AlB2-type manganese diboride by r²SCAN+rVV10 -> cell volume V (3 atoms) 23.47 Å³
HfTiSe4 (space group Cmmm, #65) by vdW-DF-cx -> cell volume V 286.1 Å³, number of formula units Z 2
PtCu5Zn3 (space group Imm2) by DFT-r2SCAN -> cell volume V (Z = 2) 226.3 Å³
Nb36CrSi23 (space group Pmm2, #25) by DFT-r2SCAN -> cell volume V 954.6 Å³, number of atoms in the cell 60
TiGaSi (space group Cmcm, #63) by optB86b-vdW -> cell volume V 179.9 Å³, number of formula units Z 4, volume per atom 14.99 Å³
Ag2MgGeS2Se2 (space group Fmm2, #42) by PET-OMAD-S (machine-learned potential) -> cell volume V 750.2 Å³, number of formula units Z 4
delafossite CuRhO2 (space group R-3m, #166) by DFT-PBEsol -> cell volume V (hexagonal axes) 138.4 Å³, number of formula units Z 3
Sc3In2N5 (space group Immm, #71) by PET-OMAD-S (machine-learned potential) -> cell volume V (20 atoms) 234.3 Å³, volume per atom 11.71 Å³
TiPd2In (space group P4/mmm, #123) by r²SCAN+D3(BJ)-ATM -> cell volume V (4 atoms) 66.13 Å³, volume per atom 16.53 Å³
Sc3PtO (space group Cmcm, #63) by DFT-r2SCAN -> cell volume V 329.6 Å³, number of atoms in the cell 20
RbGeO (space group I4/mmm, #139) by DFT-r2SCAN -> cell volume V (12 atoms) 318.5 Å³, volume per atom 26.54 Å³
TlAuS2 (space group P4/mbm) by HSEsol -> cell volume V 194.1 Å³, number of atoms in the cell 8